Calculated properties

With r²SCAN, we obtain for Mn1 Pd3 Zn12 in P4/mmm a Vzz at the Mn nucleus of 1.68 ×10²¹ V/m², an electric field gradient asymmetry η at the manganese nucleus of 0.00, a magnitude of CQ(Mn) of 13.4 MHz and a highest nuclear quadrupole resonance frequency of manganese of 4.02 MHz.